First-principles data

PET-OMat-S (machine-learned potential) run on MnCr₃Co₄Ge₄ (C2/m) finished: volume of the unit cell = 293.9 Å³, number of formula units Z = 2
PET-MAD-S 1.6 (machine-learned potential) run on InGaSbAs (Pmm2) finished: volume of the unit cell (4 atoms) = 114.4 Å³
r²SCAN+rVV10 run on copper tetracyanonickelate (Cmcm) finished: volume of the conventional unit cell (40 atoms) = 578.8 Å³
AM05 run on VCu (Cmmm) finished: unit-cell volume = 98.24 Å³, number of atoms in the cell = 8
EAM (force field) run on TiMo (Pm-3m) finished: cell volume (2 atoms) = 32.75 Å³, volume per atom = 16.38 Å³
DFT-PBE run on palladium ditelluride (P3̄m1) finished: volume of the conventional unit cell = 75.31 Å³, number of formula units Z = 1
rev-vdW-DF2 run on 1T-platinum disulfide finished: unit cell volume (Z = 1) = 54.40 Å³
DFT (r2SCAN) run on KSiF6 (R-3m) finished: volume of the unit cell (hexagonal axes) = 319.0 Å³, number of atoms in the cell = 24